formula & symmetry & functional & result \\
\hline
lead cadmium tin selenide (Pb$_5$CdSn$_2$Se$_8$) & #8 & N12 & unit cell volume 887.0 Å³; number of formula units Z 2 \\
niobium manganese gallium carbide (NbMnGaC) & #187 & DFT (PBEsol) & unit-cell volume 99.45 Å³; number of atoms in the cell 8 \\
La$_3$Th$_2$Te$_4$I$_2$ & #166 & vdW-DF3-opt2 & unit cell volume (hexagonal axes, Z = 3) 1136 Å³; volume per atom 34.43 Å³ \\
vanadium molybdenum hydride (VMoH) & #8 & DFT-LDA & volume of the conventional unit cell 60.15 Å³; number of formula units Z 2; volume per atom 10.03 Å³ \\
lanthanum bismuth aluminum oxide (LaBiAl$_2$O$_6$) & #44 & optB88-vdW & unit cell volume (Z = 2) 224.0 Å³ \\
RbClF4 & I4/mcm & r2SCAN+rVV10 & unit cell volume (24 atoms) 433.7 Å³; volume per atom 18.07 Å³ \\
niobium iron germanide (Nb$_4$FeGe) & #124 & DFT (PBE) & cell volume (12 atoms) 200.4 Å³; volume per atom 16.70 Å³ \\
Tl2SnCl6 & Fm-3m & HSE06+D3 & unit cell volume 1038 Å³; number of formula units Z 4 \\
intermetallic Li$_2$AgGa & #216 & r2SCAN meta-GGA & unit cell volume 243.2 Å³; number of atoms in the cell 16 \\
VTa2 & I4/mmm & DFT (PBEsol) & unit-cell volume (Z = 2) 96.79 Å³; volume per atom 16.13 Å³ \\
intermetallic Rh$_3$Sn & #139 & r2SCAN meta-GGA & unit-cell volume (8 atoms) 121.0 Å³; volume per atom 15.13 Å³ \\
iron cobalt boride (FeCoB$_2$) & #74 & MACE-MPA-0 (machine-learned potential) & cell volume V 124.1 Å³; number of formula units Z 4 \\
Y5Rh2O12 & C2/m & r2SCAN meta-GGA & unit cell volume (38 atoms) 496.9 Å³ \\
ST12 carbon & - & non-SCC DFTB (tight binding) & cell volume V 68.70 Å³; number of atoms in the cell 12; volume per atom 5.725 Å³ \\
FeB-type titanium monosilicide & #62 & N12 & volume of the unit cell 115.2 Å³; number of formula units Z 4 \\
AsP & #160 & rev-vdW-DF2 & unit cell volume (hexagonal axes, Z = 3) 115.7 Å³ \\
Ir3Si2 & C2/m & HSE06 hybrid DFT & unit-cell volume 139.5 Å³; number of atoms in the cell 10 \\
GeC$_2$N$_2$Se$_2$ & #2 & r2SCAN+rVV10 & unit-cell volume (Z = 2) 283.5 Å³; volume per atom 20.25 Å³ \\
LaThRu6B4 & P6/mmm & DFT (PBEsol) & unit cell volume 159.1 Å³; number of formula units Z 1 \\
NaNd$_3$SiS$_7$ & #173 & r2SCAN meta-GGA & unit-cell volume 529.0 Å³; number of formula units Z 2; volume per atom 22.04 Å³ \\
caesium tin bromide (CsSnBr$_3$) & #140 & MACE-MPA-0 (machine-learned potential) & volume of the conventional unit cell 810.8 Å³; number of atoms in the cell 20 \\
HfRu2Te6 & Pnnm & r2SCAN+rVV10 & unit cell volume 452.2 Å³; number of atoms in the cell 18 \\
Sb4AsPS4 & Cm & DFT (PBEsol) & cell volume (20 atoms) 455.7 Å³; volume per atom 22.78 Å³ \\
ThOBr$_2$ & #160 & vdW-DF-cx & conventional cell volume (hexagonal axes) 301.2 Å³; number of formula units Z 3 \\
NiCo2Si6 & P-3m1 & r2SCAN meta-GGA & unit cell volume (9 atoms) 113.3 Å³; volume per atom 12.59 Å³ \\
Cu2CdSnTe2S2 & Fmm2 & r2SCANh & unit-cell volume (32 atoms) 812.8 Å³ \\
Ni(NH$_3$)$_2$Br$_2$ & #44 & r2SCAN+rVV10 & volume of the conventional unit cell (Z = 2) 293.7 Å³ \\
monoclinic gallium monotelluride & - & r2SCANh & volume of the unit cell 769.4 Å³; number of formula units Z 12 \\
HfO2 & Pca21 & DFT-LDA & unit cell volume 127.8 Å³; number of atoms in the cell 12; volume per atom 10.65 Å³ \\
intermetallic NiAuSn$_2$ & #164 & PET-OMat-S (machine-learned potential) & unit cell volume (4 atoms) 80.61 Å³; volume per atom 20.15 Å³ \\
lead titanium oxide (Pb$_2$TiO$_4$) & #135 & HSE06 hybrid DFT & cell volume (28 atoms) 455.8 Å³ \\
AgMn(PO$_4$)$_2$ & #12 & r2SCAN+U & conventional cell volume (Z = 2) 277.0 Å³ \\